ZnGeAsP (space group #24) by r²SCAN (remark: signs depend on the cell's orientation) => second-harmonic generation coefficient d14 130 pm/V
InAu$_2$Bi (space group #59), Cd on the In site, site fraction 1/8 by SOGGA => substitutional energy 0.32 eV
Ag$_5$Au$_4$Al$_2$ (space group #10) by r²SCAN => unscreened plasma frequency 5.73 eV, Fermi velocity v$_F$ (rms) 9.25 ×10⁵ m/s, ρ$_{0λ}$ product 15.0 ×10⁻¹⁶ Ω m², ω$_p$,min 5.23 eV, ħω_p (max) 6.13 eV, best-axis ρλ 12.5 ×10⁻¹⁶ Ω m²
La$_5$PS$_4$ (space group #139) by r²SCAN+rVV10 => bare conduction-electron plasma energy E$_p$ 4.90 eV, minimum unscreened plasma energy over polarizations 4.49 eV, lowest-energy plasmon 11.54 eV, −ε$_1$/ε$_2$ at 633 nm 0.12, percentage of solar radiation absorbed by an opaque slab 46 %, T$_{vis}$ of a 10 nm film 76 %
C$_{11}$H$_{12}$F$_2$N$_4$O$_3$ (space group #4) by r²SCAN+rVV10 => energy above hull (E$_{hull}$) 290 meV/atom, energy of cohesion 4.80 eV/atom, mass per unit volume 1.66 g/cm3
BaCa3Si10O6N12 (space group P1), holes by HSE06 + spin-orbit coupling => maximum PF/τ at 300 K 6.0 ×10¹⁰ W/(m K² s), maximum PF/τ at 600 K 10 ×10¹⁰ W/(m K² s), maximum PF/τ at 900 K 12 ×10¹⁰ W/(m K² s)
Ag$_8$GeTe$_6$ (space group #1) by r²SCAN+rVV10 => principal EFG component V$_{zz}$ at the Ge site 2.57 ×10²¹ V/m², electric field gradient asymmetry η at the germanium nucleus 0.85, magnitude of the Ge quadrupole coupling constant 12.2 MHz, highest NQR transition frequency for Ge 1.91 MHz
HfPd$_2$Zn (space group #194) by PBEsol => bulk modulus B$_0$ 165 GPa
Zr$_3$TiPd$_2$ (space group #65) by r²SCAN => net spin moment 0.00 μB/atom
Cs$_3$PbSb$_3$ (space group #8) by r²SCAN+rVV10 => ΔH$_f$ -0.51 eV/atom
UTeS (space group #62), (100) surface, top layer Te, then S by r²SCAN => displacement of surface tellurium atoms away from the middle of the slab -0.02 Å
Ba$_3$SeS$_2$ (space group #71) by r²SCAN+rVV10 => Ba a-axis RMS displacement at 298 K 0.101 Å, square root of the b-axis mean-square displacement of Ba at 298 K 0.103 Å, rms vibrational amplitude of barium in the c direction at 298 K 0.101 Å, Se a-axis RMS displacement at 298 K 0.106 Å, square root of the b-axis mean-square displacement of Se at 298 K 0.102 Å, rms vibrational amplitude of selenium in the c direction at 298 K 0.105 Å
La$_3$ZrSb$_5$ (space group #193) by r²SCAN+rVV10 => elastic tensor component C$_{11}$ 118 GPa, elastic tensor component C$_{12}$ 46.1 GPa, elastic tensor component C$_{13}$ 37.0 GPa, elastic tensor component C$_{33}$ 121 GPa, elastic tensor component C$_{44}$ 35.5 GPa
BaPdGe$_2$ (space group #59) by r²SCAN with the coupling to phonons => γ (r2SCAN) 3.83 mJ/(mol K²)
K$_2$LuIO$_6$ (space group #225) by r²SCAN => energy separation between the two highest valence bands 0.00 eV
GdYF$_6$ (space group #174) by r²SCAN => principal EFG component V$_{zz}$ at the Gd site -4.84 ×10²¹ V/m², electric field gradient asymmetry η at the gadolinium nucleus 0.00, magnitude of the Gd quadrupole coupling constant 149 MHz, highest NQR transition frequency for Gd 74.3 MHz, principal EFG component V$_{zz}$ at the Y site -2.16 ×10²¹ V/m², electric field gradient asymmetry η at the yttrium nucleus 0.00
orthorhombic SiP (space group #36) by r²SCAN+rVV10 => ratio of bulk to shear moduli (K/G) 1.42, compressional wave velocity 5.41 km/s, transverse sound velocity 3.26 km/s, average speed of sound 3.60 km/s, θ$_{Debye}$ 390 K, amorphous limit of the lattice thermal conductivity 0.88 W/mK
Ga$_3$AlSb$_4$ (space group #6) by PBEsol => highest phonon frequency at q = 0 for the cell used in the calculation 313.6 cm-1
Na$_2$CoFeF$_8$ (space group #65) by r²SCAN+U => DOS effective mass m$_d$* of the conduction band 20 m_e, electron effective density of states (Nc) at 300 K 2.3e+21 cm^-3, energy separation to the next conduction band of the same spin 0.18 eV, spin splitting between the conduction band edges 1.32 eV, hole eff. mass 4.8 m_e, hole density-of-states effective mass 6.7 m_e
Lu$_5$Si$_3$B (space group #193) by r²SCAN => ρλ product along the least favorable axis 36.3 ×10⁻¹⁶ Ω m²
Hg$_2$B (space group #164) by LDA => mean atomic volume 17.1 Å³/atom
I41/amd TiO2(112) on Pa-3 RuS2(100) by r²SCAN+rVV10 => work of separation 1.67 J m-2, closest atomic contact across the interface 2.12 Å, interfacial dipole energy 0.473 eV
a-Ta$_{0.6}$Nd$_{0.4}$O$_{2.1}$/4H-SiC interface by r²SCAN with hybrid band edges (remark: a learned potential made the glass; 4f levels left out) => VBO (semiconductor − the insulator) 2.19 eV
Cu$_2$InAlS$_4$ (space group #121) by r²SCAN + spin-orbit coupling => valence-band spin splitting Δ$_v$ 1 meV, valence-band spin-splitting coefficient α 0.10 eV Å, spin splitting of the conduction band 0.00 meV, conduction-band spin-splitting coefficient α 0.07 eV Å
Ag3NbS4 (space group P-43m), interstitial Ag, in the growth that favours it most by r²SCAN+rVV10 with HSE06 band edges => midgap formation energy 0.98 eV
LaSm$_2$Th$_4$N$_7$ (space group #166) by r²SCAN => minimum plasma frequency over polarization directions 3.17 eV, intermediate-to-maximum principal plasma frequency ratio 1, solar-weighted absorptance of a planar surface 42 %, light transmittance τ$_v$ of a layer of thickness 10 nm under daylight illumination 89 %, −ε$_1$/ε$_2$ at 633 nm 1.25, spectral reflectance at 633 nm 51 %
CaY$_2$S$_4$ (space group #62), Cl on the S site, 4c position, (x, y, z) = (0.03, 0.25, 0.88), growth chemical potentials minimizing the defect's E$_{form}$ by r²SCAN with HSE06 band edges (remark: further charges may be stable) => defect formation energy at the valence band maximum (q = +1) -1.99 eV, defect formation energy at the valence band maximum (q = 0) 0.44 eV
Ti$_2$Ta$_3$Mo$_4$ (space group #139), (001) surface, slab: large by the study of adsorption in BEEF-vdW (on RPBE's structures) => standard deviation σ$_{BEEF}$ of the binding energy of adsorbed CO 0.20 eV
Mn$_5$Co$_6$Si (space group #71) by MACE-MPA-0 (machine-learned potential) (remark: without LO-TO splitting) => highest-frequency Γ mode without LO–TO splitting 318 cm-1
Ba$_2$RhAu (space group #38) by r²SCAN => absorptive part of the interband relative permittivity at 0.5 eV 32, absorptive part of the interband relative permittivity at 0.75 eV 31, absorptive part of the interband relative permittivity at 1 eV 26, absorptive part of the interband relative permittivity at 1.25 eV 21, absorptive part of the interband relative permittivity at 1.5 eV 21, absorptive part of the interband relative permittivity at 2 eV 15
amorphous bismuth tantalum zirconium oxide (Ta/(Bi+Ta+Zr) = 0.37, Zr/(Bi+Ta+Zr) = 0.24) by r²SCAN+rVV10 (remark: a learned potential made the glass) => dens. 7.80 g/cm3
Y2TiTaSi2 (space group P-4m2) by r²SCAN => relative change in magnetic moment per unit volumetric strain, (dM/M)/(dV/V) 0.11, K 102 GPa